We ran r2SCAN on Ta3NiB3 (Cmcm, orthorhombic) and found that its reflectivity for light of wavelength 450 nm is 48 %, its reflectivity for light of wavelength 550 nm is 48 %, its reflectivity for light of wavelength 633 nm is 50 % and its reflectivity for light of wavelength 650 nm is 50 %. When FeCuZn2 (R-3m) is calculated with r2SCAN, the reflectivity for light of wavelength 450 nm is 56 %, the reflectivity for light of wavelength 550 nm is 61 %, the reflectivity for light of wavelength 633 nm is 64 % and the reflectivity for light of wavelength 650 nm is 67 %.